Formula  Space group  System  Functional  Result
orthorhombic RbBi2F7  Pmmn  -  r2SCAN+rVV10  volume 14.5 Å³ per atom
cubic Pt7Zn  Fm-3m  -  r2SCAN with the coupling to phonons  electronic heat capacity coefficient γel (r2SCAN functional) 34.32 mJ/(mol K²)
LaCu3V4O12  Im-3  double counting: following, kelvin: 600  PBEsol+DMFT at 600 K, paramagnetic  gap in the paramagnetic DMFT spectral function 0.0 eV; DMFT mass enhancement 1.5; DMFT Sommerfeld coefficient per mole of formula units 25.6 mJ/(mol K²); largest long-time local moment (z component, paramagnetic DMFT) 0.3 μB; largest equal-time local moment ⟨m_z²⟩^(1/2) from dynamical mean-field theory (DMFT) 1.40 μB
tetragonal BaMn4Sn2  P42/mnm  -  r²SCAN  magnetic moment per atom 0.00 μB/atom
Cs6PtS2  Pnma  -  r2SCAN+rVV10  magnetic moment per atom 0.00 μB/atom
orthorhombic lithium cyanide  Pmmn  gap: G0W0  the Bethe-Salpeter equation (on r2SCAN's bands)  BSE-calculated electron–hole binding energy of the lowest-lying spin-singlet exciton 2.385 eV; splitting between the lowest singlet and the lowest bright exciton 0.000 meV; total oscillator strength f_tot of the first bright exciton 1.67 per nm³; ΔEST 1195.1 meV
rhombohedral Ba2Ga2H9F  R3  -  HSE06  calculated minimum direct band gap 4.51 eV
rhombohedral RbScSe2  R-3m  -  r2SCAN+rVV10  E_f -1.86 eV per atom